First-principles data

| crystal | symmetry | functional | colour CIELAB (L*) | colour CIELAB (a*) | colour CIELAB (b*) | colour CIELAB (C*) |
|---|---|---|---|---|---|---|
| tetragonal CrRuTa$_6$ | I4/mmm | r2SCAN | 79 | 1 | 1 | 1 |
| tetragonal GaGe$_2$Si | I$\bar{4}$2d | r2SCAN | 52 | 2 | -17 | 17 |
| tetragonal AgNb$_2$Pt$_9$ | P4/mmm | r2SCAN | 83 | 0.00 | 0.00 | 1 |
| cubic Fe$_{15}$Pd | Pm$\bar{3}$m | r2SCAN | 78 | 0.00 | 4 | 4 |